Calculated properties

an optimally tuned hybrid (PBE-based, with a spin-orbit correction) predicts that Al2TeS2 [I41md, No. 109] has an offset of the lowest direct gap above the band gap, calculated with the optimally tuned hybrid of 0.03 eV. r²SCAN, for the best-conducting or the mean polarisation predicts that Co3Fe2Mn [P-3m1, No. 164] (remark: above a zero of ε1 at 0.96 eV that is too damped to count) has an energy of the first plasmon for the polarisation of highest conductivity or averaged over polarisations of 7.31 eV. r²SCAN+rVV10 gives AgFe2GaTe4 [I-42m] a net magnetization of 0.0 μB per atom. HSE06 + spin-orbit coupling predicts that conduction electrons in ordered Ba0.5Ca0.5Te2 [P4/nbm, No. 125] has a S (600 K, doping 1e+18 cm⁻³) of -715 μV/K, a S (600 K, doping 1e+19 cm⁻³) of -521 μV/K, a S (600 K, doping 1e+20 cm⁻³) of -326 μV/K and a S (600 K, doping 1e+21 cm⁻³) of -153 μV/K. r2SCAN meta-GGA predicts that GaY2Ge6 [C2/m, No. 12] (spin polarization neglected) has a bulk modulus B of 79 GPa. r2SCAN meta-GGA predicts that Ir5W4Ta [P4/mmm, No. 123] has an optical reflectivity R at 450 nm of 58 %, an optical reflectivity R at 550 nm of 57 %, an optical reflectivity R at 633 nm of 55 % and an optical reflectivity R at 650 nm of 54 %. HSE06 hybrid DFT predicts that MgCoAlO4 [Imma] has a computed bandgap energy of 4.3 eV. r2SCAN meta-GGA gives Pd2SrAsH [Cmcm, No. 63] a principal EFG component Vzz at the Sr site of 3.09 ×10²¹ V/m², an electric field gradient asymmetry η at the strontium nucleus of 0.22, an unsigned quadrupole coupling constant (QCC) of Sr of 22.8 MHz, a highest-frequency Sr NQR line of 3.78 MHz, a principal EFG component Vzz at the As site of -3.24 ×10²¹ V/m² and an electric field gradient asymmetry η at the arsenic nucleus of 0.18.